Simulation summary

With EAM (force field), we obtain for trigonal Co-Ag-Ni compound Co3Ag2Ni3 (space group P3m1) a unit-cell volume of 102.3 Å³ and a number of formula units Z of 1.
Calculations on orthorhombic strontium zinc oxide (SrZn2O3) (space group Immm) with LDA yield a unit cell volume of 142.1 Å³ and a number of formula units Z of 2.
With GFN1-xTB (tight binding), we obtain for rhombohedral Si2CGe (space group R3m) a volume of the unit cell (hexagonal axes) of 199.1 Å³ and a number of atoms in the cell of 12.
Calculations on ZrNb4N5 (space group I4/mmm) with PET-OMat-S (machine-learned potential) yield a unit cell volume (Z = 2) of 226.2 Å³.
With vdW-DF3-opt2, we obtain for monoclinic Zn4SSeTe2 (space group Cm) a unit-cell volume (16 atoms) of 396.8 Å³ and a volume per atom of 24.80 Å³.
Calculations on monoclinic lanthanum tin oxide (La2SnO5) (space group C2/c) with r2SCAN+rVV10 yield a unit cell volume of 1103 Å³ and a number of atoms in the cell of 64.
Calculations on hexagonal Tb-Ni-Ir compound TbNi2Ir3 (space group P6/mmm) with r2SCAN yield a volume of the conventional unit cell (Z = 1) of 93.60 Å³ and a volume per atom of 15.60 Å³.
Calculations on orthorhombic barium copper vanadium oxide (BaCuV2O7) (space group Pnma) with r2SCAN yield a cell volume (44 atoms) of 619.5 Å³.
With optPBE-vdW, we obtain for Ba3SrTa2O9 (space group P63/m) a unit cell volume of 507.4 Å³, a number of atoms in the cell of 30 and a volume per atom of 16.91 Å³.
With r2SCAN, we obtain for orthorhombic chromium nickel arsenide (CrNi3As2) (space group Ibam) a cell volume V (Z = 4) of 312.5 Å³.
With HSE06, we obtain for V7Pd (space group Im-3m) a cell volume V of 209.8 Å³, a number of formula units Z of 2 and a volume per atom of 13.11 Å³.
With r2SCAN, we obtain for hexagonal Zr-Ti-Rh compound ZrTiRh6 (space group P63/mmc) a unit cell volume (16 atoms) of 233.6 Å³.
Calculations on Rb2Zr2S3 (space group R-3m) with rev-vdW-DF2 yield a unit cell volume (hexagonal axes) of 560.1 Å³ and a number of atoms in the cell of 21.
With r2SCAN, we obtain for Ti2Ta4Nb (space group P-1) a volume of the conventional unit cell (Z = 1) of 124.5 Å³.
With revPBE, we obtain for alpha-Ti (space group P63/mmc) a unit cell volume of 35.64 Å³, a number of atoms in the cell of 2 and a volume per atom of 17.82 Å³.
Calculations on rock-salt SrS (space group Fm-3m) with WC yield a cell volume of 214.2 Å³ and a number of formula units Z of 4.